Computed values

Compound	Symmetry	Method	Result
YAlSn	P-6m2	vdW-DF3-opt1	electronic density of states near the Fermi level (within about 0.2 eV) 0.203 states/eV per atom; average v_F 4.431 10⁵ m/s
Co₂Ga₃	P3̄m1	DFT (LDA)	G 79 GPa; elastic modulus (E) 205 GPa